Calculated properties

AlSiP$_{3}$ (Pnma), $\mathrm{N_{P}}$, growth environment most conducive to this defect, lattice site 4c (0.11, 0.25, 0.09) / r2SCAN with HSE06 band edges / defect formation energy at mid-gap: 1.86 eV
Y$_{2}$Ir$_{3}$CuGe$_{4}$ (P$\bar{4}$m2) / DFT (r2SCAN) / N(E$_{F}$) with SOC: 0.44 per eV per atom
SrLaAs$_{2}$O$_{8}$ (I$\bar{4}$), $\mathrm{Si_{As}}$ (site 1 of 2), substituted fraction x = 1/4 / DFT (r2SCAN) / energy of substitution: -2.09 eV
L12 ZrIr$_{3}$(221) / r2SCAN+rVV10 / surface energy per unit area: 3.25 J/m2
SrCaZn$_{2}$As$_{3}$ (C2/m) / r2SCAN shifted to the HSE06 gap / refractive index extrapolated to infinite wavelength: 3.26 / ε$_{inf}$: 10.7 / refractive index at 589 nm: 3.52 / Δn(λ → ∞): 0.184 / birefringence at 589 nm: 0.141 / threshold energy for direct absorption of 1 per micrometer: 1.33 eV
rhombohedral RbTbS$_{2}$(10$\bar{1}$4) with a rhombohedral RbLuO$_{2}$(10$\bar{1}$4) overlayer / r2SCAN+rVV10 / ideal work of separation: 0.615 J/m2 / d$_{min}$ (film–substrate): 2.19 Å / interface dipole Δ: -1.32 eV
Ba$_{2}$CaAl$_{2}$As$_{4}$ (C2/m) / r2SCAN+rVV10 and r2SCAN / conduction-band Fröhlich electron–phonon coupling constant: 0.783 / polaronic binding energy of a conduction electron: 19 meV / polaron-renormalized electron effective mass: 0.36 m₀ / hole Fröhlich coupling constant: 1.18 / hole polaron stabilization energy: 29 meV / m$_{pol}$ (holes): 0.96 m₀
ZnGeTeO$_{6}$ (P321) / DFT (r2SCAN) / theoretical band gap: 1.60 eV
C$_{12}$H$_{10}$Br$_{4}$ (P$\bar{1}$) / r2SCAN+rVV10 / linear pressure coefficient of E$_{g}$: -99.6 meV/GPa / theoretical V(dE_g/dV): 1.14 eV / theoretical rate of change of the minimum vertical gap with the natural logarithm of volume: 0.29 eV / bulk modulus B: 11.4 GPa
WAs (Cmcm), +1.5% (001) biaxial strain / DFT (r2SCAN) / mean density of states in a window of roughly ±0.4 eV centred on E$_{F}$: 0.510 states/eV per atom / strain energy: 6.399 meV/atom / half-trace of the in-plane stress tensor (compression negative): 4.232 GPa
Cu$_{2}$O$_{3}$ (R$\bar{3}$c) / DFT (r2SCAN) / energy separation to the next valence band of the same spin: 0.00 eV
Rb3Sc2US6 (C2/m) / r2SCAN+rVV10 / principal EFG component V$_{zz}$ at the Sc site: 0.39 ×10²¹ V/m² / Sc quadrupolar asymmetry parameter η$_{Q}$: 0.17 / magnitude of the Sc quadrupole coupling constant: 2.06 MHz / highest pure quadrupole resonance frequency of scandium: 0.440 MHz
C$_{18}$H$_{14}$Br$_{4}$N$_{2}$O$_{6}$ (P$\bar{1}$) / r2SCAN+rVV10 / energy above the hull (EAH): 252 meV/atom / cohesive energy (E$_{coh}$): 4.93 eV per atom / density ρ: 2.27 g/cm³
Ca$_{2}$YBiO$_{6}$ (R3), evaluated at temperature T = 300 K / DFT (r2SCAN) / wavenumber below which modes carry 50% of the heat in a polycrystal with 100 nm grains: 77 cm^-1 / wavenumber below which modes carry 90% of the heat in a polycrystal with 100 nm grains: 189 cm^-1
CsGaH4 (Pnma), neutral Ga vacancy, 48-atom cell / DFT (r2SCAN) / total spin moment m$_{s}$ of the cell: 1 Bohr magnetons / highest spin magnetic moment among all atomic sites: 0.015 Bohr magnetons
melt-quenched amorphous 91.3HfO$_{2}$·8.7Nb$_{2}$O$_{5}$ / DFT (r2SCAN) (remark: a learned potential made the glass) / static dielectric constant: 20.075
largely disordered AlPt gate electrode on amorphous alumina, interfacial oxygen 4.5 nm⁻² / r2SCAN with HSE06 band edges (remark: a learned potential made the glass; doubtful) / barrier height Φ$_{Bp}$: 3.952 eV
Ge$_{3}$Si$_{13}$ (P1) / DFT (r2SCAN) / maximum longitudinal piezoelectric stress coefficient: 0.01 C m⁻² / highest longitudinal piezoelectric charge constant d: 0.0 pC/N / maximum shear piezoelectric coefficient d: 0.1 pC/N / hydrostatic charge coefficient d$_{h}$ (absolute value): 0.0 pC/N / maximum longitudinal piezoelectric voltage coefficient g$_{33}$*: 0.3 mV m/N / highest electromechanical coupling constant K² (thickness mode): 0.0 %
Ba$_{2}$PdZrO$_{6}$ (Fm$\bar{3}$m) / DFT (r2SCAN) / conduction-band Fröhlich electron–phonon coupling constant: 1.21 / polaronic binding energy of a conduction electron: 82 meV / polaron-renormalized electron effective mass: 0.58 m₀ / hole Fröhlich coupling constant: 3.11 / hole polaron stabilization energy: 218 meV / m$_{pol}$ (holes): 6.9 m₀
Ti9ZnAl2 (P4/mmm) / DFT (r2SCAN) / fractional change in magnetic moment per fractional change in volume: 4.98 / bulk modulus B: 108 GPa
Zn$_{2}$TeSe (P3m1), evaluated at temperature T = 300 K / r2SCAN+rVV10 / intragrain lattice thermal conductivity along a for a grain size of 100 nm: 6.2 W/m·K / κ$_{L}$ ∥ b (within one 100 nm grain): 6.2 W/m·K / lattice thermal conductivity along the c axis within a single 100 nm grain: 5.0 W/m·K
LaAuSi$_{2}$ (Cmcm) / DFT (r2SCAN) / Re(ε) at 633 nm: 1.9 / imaginary part of the relative permittivity at 633 nm: 20
ScCo3C (Pm-3m) / DFT (r2SCAN) / Re(ε) at 633 nm: 17 / imaginary part of the relative permittivity at 633 nm: 22
Na3Ca2ZrO6 (C2/m) / DFT (r2SCAN) / principal EFG component V$_{zz}$ at the Ca site: 3.05 ×10²¹ V/m² / Ca quadrupolar asymmetry parameter η$_{Q}$: 0.10 / magnitude of the Ca quadrupole coupling constant: 3.01 MHz / highest pure quadrupole resonance frequency of calcium: 0.643 MHz / principal EFG component V$_{zz}$ at the Zr site: 3.55 ×10²¹ V/m² / Zr quadrupolar asymmetry parameter η$_{Q}$: 0.25